## Sc7PbB12Bi (space group P3m1)
r2SCAN+rVV10 results
unit cell volume (Z = 1): 256.8 Å³

## ZnCuPdSc (space group F-43m)
GGA-PBEsol results
unit cell volume: 238.6 Å³
number of atoms in the cell: 16

## Nb4Ti (space group I4/m)
GGA-PBEsol results
unit cell volume (10 atoms): 172.9 Å³
volume per atom: 17.29 Å³

## Au4Zr (space group I4/m)
EAM (force field) results
unit cell volume: 187.8 Å³
number of formula units Z: 2

## Pt2AgNiSi4 (space group Pm)
MACE-MPA-0 (machine-learned potential) results
unit cell volume (8 atoms): 118.6 Å³
volume per atom: 14.82 Å³

## A15 trivanadium silicide
GGA-PBEsol results
unit cell volume: 100.4 Å³
number of atoms in the cell: 8
volume per atom: 12.55 Å³

## CuZr4Ge (space group P4/mcc)
r²SCAN results
unit cell volume (Z = 2): 236.2 Å³

## CuAg (space group P4/mmm)
PET-OMAD-S (machine-learned potential) results
unit cell volume: 28.04 Å³
number of formula units Z: 1

## NiI2 (nickel iodide) (space group Pnnm)
r2SCAN+rVV10 results
unit cell volume (6 atoms): 169.3 Å³

## CoMoP4 (space group P2_12_12)
r2SCAN+rVV10 results
unit cell volume (12 atoms): 170.3 Å³
volume per atom: 14.19 Å³

## Pb2ZnO2I2 (space group C2/m)
r2SCAN+rVV10 results
unit cell volume: 334.0 Å³
number of formula units Z: 2

## SrPdH6 (space group R-3m)
HSE results
unit cell volume (hexagonal axes, 24 atoms): 249.3 Å³

## SrBaSb (space group I4/mmm)
r2SCAN+rVV10 results
unit cell volume: 484.1 Å³
number of formula units Z: 4

## NiCN2 (nickel carbodiimide) (space group P6_3/mmc)
GGA-PBE results
unit cell volume (Z = 2): 78.88 Å³

## Zr3O2 (space group Amm2)
r²SCAN results
unit cell volume: 151.4 Å³
number of formula units Z: 2
volume per atom: 15.14 Å³

## CaCs2Cl2I2 (space group I4/mmm)
PET-OMat-S (machine-learned potential) results
unit cell volume (Z = 2): 598.1 Å³